First-principles data

PBEsol+DMFT predicts that CsCl-type TiRu has an electronic heat capacity coefficient γ of 1.314 mJ/(mol K²).
r2SCAN gives HfNiSb [F-43m] an energy above hull of 74 meV/atom, a cohesive energy of 5.09 eV/atom, a states at Fermi level of 0.49 per eV per atom, an unenhanced Sommerfeld coefficient of 3.45 mJ/(mol K²), a density of 10.64 g/cm³ and a formation energy with spin-orbit coupling of -0.570 eV/atom.
r2SCAN predicts that La2Zn3Sn6 [Cmcm] has an energy above hull of 0.0 meV/atom, a cohesive energy of 3.34 eV/atom, a states at Fermi level of 0.24 per eV per atom, an unenhanced Sommerfeld coefficient of 6.4 mJ/(mol K²), a density of 7.14 g/cm³ and a formation energy with spin-orbit coupling of -0.446 eV/atom.
PBEsol+DMFT at 600 K with a fixed double counting predicts that hexagonal ZrVP [P-62m] (double counting: fixed, bands: pbesol, kelvin: 600) has a magnetic ions' share of the states at the poorer edge of the gap by DMFT, taken as 0 if there is no gap or a wide band sets it of 0.00 % and an electronic heat capacity coefficient by DMFT of 16.8 mJ/(mol K²).